Calculated properties

## ordered In0.125Ga0.875N (Cm, No. 8)
r2SCAN results
rms displacement of In along the a axis at 298 K: 0.064 Å
RMS atomic displacement (In, b axis, 298 K): 0.062 Å
rms thermal displacement of In atoms parallel to c at 298 K: 0.063 Å
rms displacement of Ga along the a axis at 298 K: 0.060 Å
RMS atomic displacement (Ga, b axis, 298 K): 0.059 Å
rms thermal displacement of Ga atoms parallel to c at 298 K: 0.060 Å

## cesium thallium yttrium sulfide CsTlY2S4 (P-6m2, No. 187)
r²SCAN+rVV10 results
rms thermal displacement of S atoms parallel to c at 298 K: 0.094 Å
rms displacement of S perpendicular to c at 298 K: 0.094 Å

## Ag2 F6 Ge1 (P2_1/c, No. 14)
r2SCAN results
rms displacement of F along the a axis at 298 K: 0.203 Å
RMS atomic displacement (F, b axis, 298 K): 0.215 Å
rms thermal displacement of F atoms parallel to c at 298 K: 0.211 Å

## barium tantalum oxide BaTa2O6 (C2/m, No. 12)
r2SCAN results
rms displacement of O along the a axis at 298 K: 0.103 Å
RMS atomic displacement (O, b axis, 298 K): 0.098 Å
rms thermal displacement of O atoms parallel to c at 298 K: 0.100 Å

## BaPdIrO6 (P312)
r2SCAN results
rms thermal displacement of Ba atoms parallel to c at 298 K: 0.078 Å
rms displacement of Ba perpendicular to c at 298 K: 0.106 Å
rms thermal displacement of Pd atoms parallel to c at 298 K: 0.082 Å
rms displacement of Pd perpendicular to c at 298 K: 0.067 Å
rms thermal displacement of Ir atoms parallel to c at 298 K: 0.082 Å
rms displacement of Ir perpendicular to c at 298 K: 0.066 Å

## Ca1 Mg1 O7 Si2 Sr1 (P2_1, No. 4)
r2SCAN results
rms displacement of Mg along the a axis at 298 K: 0.089 Å
RMS atomic displacement (Mg, b axis, 298 K): 0.078 Å
rms thermal displacement of Mg atoms parallel to c at 298 K: 0.078 Å
rms displacement of Si along the a axis at 298 K: 0.072 Å
RMS atomic displacement (Si, b axis, 298 K): 0.078 Å
rms thermal displacement of Si atoms parallel to c at 298 K: 0.075 Å

## thomsenolite (NaCaAlF6·H2O)
r2SCAN results
rms displacement of H along the a axis at 298 K: 0.169 Å
RMS atomic displacement (H, b axis, 298 K): 0.160 Å
rms thermal displacement of H atoms parallel to c at 298 K: 0.195 Å
rms displacement of F along the a axis at 298 K: 0.110 Å
RMS atomic displacement (F, b axis, 298 K): 0.108 Å
rms thermal displacement of F atoms parallel to c at 298 K: 0.101 Å

## bartelkeite (PbFeGe3O7(OH)2·H2O)
r²SCAN+U results
rms displacement of H along the a axis at 298 K: 0.151 Å
RMS atomic displacement (H, b axis, 298 K): 0.174 Å
rms thermal displacement of H atoms parallel to c at 298 K: 0.157 Å

## tantalum nickel telluride TaNiTe5 (Cmcm, No. 63)
r²SCAN+rVV10 results
rms displacement of Ni along the a axis at 298 K: 0.086 Å
RMS atomic displacement (Ni, b axis, 298 K): 0.110 Å
rms thermal displacement of Ni atoms parallel to c at 298 K: 0.080 Å
rms displacement of Ta along the a axis at 298 K: 0.074 Å
RMS atomic displacement (Ta, b axis, 298 K): 0.090 Å
rms thermal displacement of Ta atoms parallel to c at 298 K: 0.076 Å

## zinc scandium aluminum oxide Zn3ScAlO6 (R3m, No. 160)
r2SCAN results
rms thermal displacement of Zn atoms parallel to c at 298 K: 0.076 Å
rms displacement of Zn perpendicular to c at 298 K: 0.081 Å
rms thermal displacement of Sc atoms parallel to c at 298 K: 0.080 Å
rms displacement of Sc perpendicular to c at 298 K: 0.062 Å
rms thermal displacement of Al atoms parallel to c at 298 K: 0.067 Å
rms displacement of Al perpendicular to c at 298 K: 0.063 Å

## Cu2 Ga1 O7 Sr2 Tb1 (Ima2, No. 46)
r2SCAN results
rms displacement of O along the a axis at 298 K: 0.092 Å
RMS atomic displacement (O, b axis, 298 K): 0.088 Å
rms thermal displacement of O atoms parallel to c at 298 K: 0.087 Å

## Ba1 Bi6 O20 P4 (P-1, No. 2)
r2SCAN results
rms displacement of P along the a axis at 298 K: 0.079 Å
RMS atomic displacement (P, b axis, 298 K): 0.082 Å
rms thermal displacement of P atoms parallel to c at 298 K: 0.083 Å
rms displacement of O along the a axis at 298 K: 0.108 Å
RMS atomic displacement (O, b axis, 298 K): 0.110 Å
rms thermal displacement of O atoms parallel to c at 298 K: 0.106 Å

## ytterbium bromide YbBr2 (Pbcn, No. 60)
r²SCAN+rVV10 results
rms displacement of Yb along the a axis at 298 K: 0.143 Å
RMS atomic displacement (Yb, b axis, 298 K): 0.134 Å
rms thermal displacement of Yb atoms parallel to c at 298 K: 0.133 Å
rms displacement of Br along the a axis at 298 K: 0.164 Å
RMS atomic displacement (Br, b axis, 298 K): 0.160 Å
rms thermal displacement of Br atoms parallel to c at 298 K: 0.153 Å

## intermetallic Ba3Al2Sn2 (Immm, No. 71)
r2SCAN results
rms displacement of Sn along the a axis at 298 K: 0.093 Å
RMS atomic displacement (Sn, b axis, 298 K): 0.119 Å
rms thermal displacement of Sn atoms parallel to c at 298 K: 0.107 Å

## F2 Gd2 O1 Se1 (P6_3/m, No. 176)
r2SCAN results
rms thermal displacement of Gd atoms parallel to c at 298 K: 0.066 Å
rms displacement of Gd perpendicular to c at 298 K: 0.072 Å
rms thermal displacement of O atoms parallel to c at 298 K: 0.075 Å
rms displacement of O perpendicular to c at 298 K: 0.078 Å
rms thermal displacement of Se atoms parallel to c at 298 K: 0.080 Å
rms displacement of Se perpendicular to c at 298 K: 0.081 Å

## silver bismuth fluoride Ag6BiF12 (P-1, No. 2)
r2SCAN results
rms displacement of Ag along the a axis at 298 K: 0.137 Å
RMS atomic displacement (Ag, b axis, 298 K): 0.139 Å
rms thermal displacement of Ag atoms parallel to c at 298 K: 0.158 Å
rms displacement of Bi along the a axis at 298 K: 0.112 Å
RMS atomic displacement (Bi, b axis, 298 K): 0.114 Å
rms thermal displacement of Bi atoms parallel to c at 298 K: 0.127 Å

## barium cobalt rhenium oxide Ba4CoRe2O12 (R-3m, No. 166)
r²SCAN+U results
rms thermal displacement of O atoms parallel to c at 298 K: 0.090 Å
rms displacement of O perpendicular to c at 298 K: 0.090 Å

## Ca2(C2O4)Cl2·2H2O (C2/m)
r2SCAN results
rms displacement of Cl along the a axis at 298 K: 0.108 Å
RMS atomic displacement (Cl, b axis, 298 K): 0.116 Å
rms thermal displacement of Cl atoms parallel to c at 298 K: 0.121 Å

## dysprosium cobalt oxide DyCoO3 (Pnma, No. 62)
r²SCAN+U results
rms displacement of Dy along the a axis at 298 K: 0.058 Å
RMS atomic displacement (Dy, b axis, 298 K): 0.059 Å
rms thermal displacement of Dy atoms parallel to c at 298 K: 0.062 Å
rms displacement of Co along the a axis at 298 K: 0.050 Å
RMS atomic displacement (Co, b axis, 298 K): 0.049 Å
rms thermal displacement of Co atoms parallel to c at 298 K: 0.051 Å

## chromium selenide CrSe2 (P-3m1, No. 164)
r²SCAN+rVV10 results
rms thermal displacement of Cr atoms parallel to c at 298 K: 0.108 Å
rms displacement of Cr perpendicular to c at 298 K: 0.117 Å
rms thermal displacement of Se atoms parallel to c at 298 K: 0.118 Å
rms displacement of Se perpendicular to c at 298 K: 0.098 Å

## scandium platinum silicide ScPtSi (Pnma, No. 62)
r2SCAN results
rms displacement of Si along the a axis at 298 K: 0.087 Å
RMS atomic displacement (Si, b axis, 298 K): 0.067 Å
rms thermal displacement of Si atoms parallel to c at 298 K: 0.069 Å

## gold tantalum sulfide AuTaS2 (P-6m2, No. 187)
r2SCAN results
rms thermal displacement of Au atoms parallel to c at 298 K: 0.064 Å
rms displacement of Au perpendicular to c at 298 K: 0.136 Å
rms thermal displacement of Ta atoms parallel to c at 298 K: 0.055 Å
rms displacement of Ta perpendicular to c at 298 K: 0.060 Å
rms thermal displacement of S atoms parallel to c at 298 K: 0.061 Å
rms displacement of S perpendicular to c at 298 K: 0.071 Å

## lanthanum zinc oxide La3ZnO (Imma, No. 74)
r²SCAN+rVV10 results
rms displacement of O along the a axis at 298 K: 0.097 Å
RMS atomic displacement (O, b axis, 298 K): 0.105 Å
rms thermal displacement of O atoms parallel to c at 298 K: 0.102 Å

## Zr3GaO (Cmcm)
r2SCAN results
rms displacement of Zr along the a axis at 298 K: 0.065 Å
RMS atomic displacement (Zr, b axis, 298 K): 0.067 Å
rms thermal displacement of Zr atoms parallel to c at 298 K: 0.063 Å
rms displacement of Ga along the a axis at 298 K: 0.076 Å
RMS atomic displacement (Ga, b axis, 298 K): 0.075 Å
rms thermal displacement of Ga atoms parallel to c at 298 K: 0.068 Å